compound & symmetry & functional & remark & result \\
\hline
In$_5$Ga$_3$P$_8$ & C2/m & DFT-r2SCAN & - & unit cell volume 616.2 Å³; number of atoms in the cell 32; volume per atom 19.26 Å³ \\
In$_4$AlN$_2$Sb$_3$ & R3m & DFT (LDA) & - & conventional cell volume (hexagonal axes, 30 atoms) 728.2 Å³ \\
InRhCu$_{10}$ & Cm & PET-OMAD-S (machine-learned potential) & - & unit cell volume (24 atoms) 296.2 Å³; volume per atom 12.34 Å³ \\
Ga$_2$B$_4$N$_5$Sb & P3m1 & r2SCAN+rVV10 & - & unit-cell volume (12 atoms) 131.7 Å³ \\
TiWRe$_2$ & Fm$\bar{3}$m & DFT-r2SCAN & - & unit-cell volume 242.1 Å³; number of atoms in the cell 16; volume per atom 15.13 Å³ \\
Na$_4$SnS$_4$ (sodium tetrathiostannate) & P$\bar{4}$2$_1$c & r2SCAN+rVV10 & - & cell volume 417.6 Å³; number of formula units Z 2 \\
Ge2Sn4Se5Te & P3m1 & DFT-PBEsol & - & volume of the conventional unit cell 305.8 Å³; number of formula units Z 1 \\
HfWN$_2$ & P$\bar{6}$m2 & DFT (LDA) & - & conventional cell volume (4 atoms) 41.77 Å³ \\
CSe$_2$ (carbon diselenide) & Pbcn & HSE06+D3 & - & volume of the conventional unit cell 410.6 Å³; number of atoms in the cell 12; volume per atom 34.22 Å³ \\
Sr2LaGe6 & P6/mmm & DFT-r2SCAN & - & conventional cell volume 225.8 Å³; number of formula units Z 1 \\
FeCo4PtNi6 & Immm & DFT-r2SCAN & - & unit cell volume (24 atoms) 268.6 Å³; volume per atom 11.19 Å³ \\
SrCa$_3$Hf$_4$O$_{12}$ & Pm & DFT-r2SCAN & - & conventional cell volume 258.8 Å³; number of formula units Z 1; volume per atom 12.94 Å³ \\
Y$_4$ScP$_5$ & I4/m & OFR2 & - & volume of the unit cell (Z = 2) 431.6 Å³ \\
PdAu & Pm$\bar{3}$m & DFT-HSE06 & - & cell volume 32.70 Å³; number of atoms in the cell 2; volume per atom 16.35 Å³ \\
AgCuBr$_2$ & I$\bar{4}$2d & HSEsol & - & cell volume V (16 atoms) 408.2 Å³ \\
Rb2CaSnO4 & I-4 & r2SCAN+rVV10 & - & unit-cell volume 317.9 Å³; number of formula units Z 2 \\
Ti$_2$MnPt$_2$CuIn$_2$ & P$\bar{4}$m2 & DFT-HSE06 & doubtful & cell volume V (8 atoms) 131.1 Å³; volume per atom 16.38 Å³ \\
AcFeO3 & R-3c & r2SCAN+U & - & unit cell volume (hexagonal axes, Z = 6) 381.0 Å³; volume per atom 12.70 Å³ \\
Na$_3$LiTi$_4$Ir$_4$Sn$_4$ & P$\bar{4}$3m & DFT-PBEsol & - & volume of the unit cell (16 atoms) 258.8 Å³ \\
LaZrPd$_2$ & P4/mmm & r2SCAN+SOC & - & conventional cell volume 86.18 Å³; number of atoms in the cell 4 \\
Ba$_4$CaTa$_3$O$_{12}$ & Im$\bar{3}$m & DFT-r2SCAN & - & unit-cell volume 575.6 Å³; number of formula units Z 2 \\
FeNi$_6$ & R$\bar{3}$m & DFT-PBEsol & - & unit cell volume (hexagonal axes, Z = 3) 220.3 Å³ \\
ZnS (zinc(II) sulfide) & P3m1 & DFT-PBEsol & - & unit cell volume (20 atoms) 383.9 Å³ \\
Re$_2$B$_3$ & P$\bar{6}$m2 & DFT-r2SCAN & - & volume of the conventional unit cell (Z = 2) 96.70 Å³; volume per atom 9.670 Å³ \\
Ga$_2$SeTe$_2$ & R$\bar{3}$m & vdW-DF-cx & - & unit-cell volume (hexagonal axes) 383.4 Å³; number of atoms in the cell 15 \\
RbKAl2H8 & Cmmm & DFT (LDA) & - & cell volume V (24 atoms) 264.5 Å³ \\
Pb4SSeTe2 & Pm & MACE-MPA-0 (machine-learned potential) & - & volume of the unit cell (8 atoms) 261.8 Å³; volume per atom 32.72 Å³ \\
cubic indium(III) arsenide & F$\bar{4}$3m & DFT-PBEsol & - & unit-cell volume (Z = 4) 226.0 Å³; volume per atom 28.26 Å³ \\
KTlI$_2$ & P4/mmm & r2SCAN+rVV10 & - & conventional cell volume 149.3 Å³; number of formula units Z 1; volume per atom 37.33 Å³ \\
CuPt-ordered Ga$_2$PAs & - & DFT-PBE & - & conventional cell volume (hexagonal axes) 272.1 Å³; number of atoms in the cell 12; volume per atom 22.68 Å³ \\
In$_2$AlGaPAs$_3$ & Cm & DFT (LDA) & - & cell volume 385.3 Å³; number of formula units Z 2 \\
In$_2$Al$_5$ & R$\bar{3}$m & PET-OMAD-S (machine-learned potential) & - & unit cell volume (hexagonal axes, Z = 3) 399.9 Å³ \\